When Cr2Mn21C6 (space group P1) is calculated with DFT-r2SCAN, the second-order elastic constant C$_{45}$ is 3.2 GPa, the second-order elastic constant C$_{46}$ is 1.4 GPa and the second-order elastic constant C$_{56}$ is 6.6 GPa.
We ran r²SCAN+rVV10 on C$_6$H$_{16}$Br$_4$Cu$_2$N$_2$ (space group P2$_1$/c) and found that its second-order elastic constant C$_{11}$ is 30.8 GPa, its second-order elastic constant C$_{12}$ is 17.2 GPa, its second-order elastic constant C$_{13}$ is 13.5 GPa, its second-order elastic constant C$_{22}$ is 38.0 GPa, its second-order elastic constant C$_{23}$ is 11.8 GPa and its second-order elastic constant C$_{33}$ is 37.2 GPa.
We ran DFT-r2SCAN on ordered Ta$_{0.5}$Nb$_{0.5}$Au$_2$ (space group Cmmm) and found that its second-order elastic constant C$_{11}$ is 227 GPa, its second-order elastic constant C$_{12}$ is 150 GPa, its second-order elastic constant C$_{13}$ is 150 GPa, its second-order elastic constant C$_{22}$ is 229 GPa, its second-order elastic constant C$_{23}$ is 150 GPa and its second-order elastic constant C$_{33}$ is 227 GPa.
We ran DFT-r2SCAN on Na2 Nb4 O19 Se4 (space group P$\bar{1}$) and found that its second-order elastic constant C$_{44}$ is 28.4 GPa, its second-order elastic constant C$_{55}$ is 32.7 GPa, its second-order elastic constant C$_{66}$ is 35.7 GPa, its second-order elastic constant C$_{14}$ is 4.1 GPa, its second-order elastic constant C$_{15}$ is 1.9 GPa and its second-order elastic constant C$_{16}$ is -10.9 GPa.
When H3 S2 Tl1 (space group P$\bar{1}$) is calculated with r²SCAN+rVV10, the second-order elastic constant C$_{24}$ is 0.3 GPa, the second-order elastic constant C$_{25}$ is 2.2 GPa, the second-order elastic constant C$_{26}$ is -0.8 GPa, the second-order elastic constant C$_{34}$ is -0.3 GPa, the second-order elastic constant C$_{35}$ is 0.8 GPa and the second-order elastic constant C$_{36}$ is 0.2 GPa.
We ran DFT-r2SCAN on La2ZrZn (space group P4mm) and found that its second-order elastic constant C$_{11}$ is 70.1 GPa, its second-order elastic constant C$_{12}$ is 12.3 GPa, its second-order elastic constant C$_{13}$ is 23.3 GPa, its second-order elastic constant C$_{33}$ is 49.9 GPa, its second-order elastic constant C$_{44}$ is 34.2 GPa and its second-order elastic constant C$_{66}$ is 36.6 GPa.
When Hf1 Nb3 (space group Immm) is calculated with DFT-r2SCAN, the second-order elastic constant C$_{11}$ is 226 GPa, the second-order elastic constant C$_{12}$ is 118 GPa, the second-order elastic constant C$_{13}$ is 110 GPa, the second-order elastic constant C$_{22}$ is 201 GPa, the second-order elastic constant C$_{23}$ is 127 GPa and the second-order elastic constant C$_{33}$ is 221 GPa.
When La2Pd3ZnGe4 (space group P-4m2) is calculated with DFT-r2SCAN, the second-order elastic constant C$_{11}$ is 167 GPa, the second-order elastic constant C$_{12}$ is 62.0 GPa, the second-order elastic constant C$_{13}$ is 93.3 GPa, the second-order elastic constant C$_{33}$ is 149 GPa, the second-order elastic constant C$_{44}$ is 50.1 GPa and the second-order elastic constant C$_{66}$ is 32.6 GPa.